First-principles data

The (102) surface of LiZnBeAlS4 [I-4] was studied in r²SCAN, where its surface energy equals 0.66 J/m².
the Al2IrO6(11-22) surface [No. 162] was studied in r²SCAN, where its surface energy equals 1.66 J/m².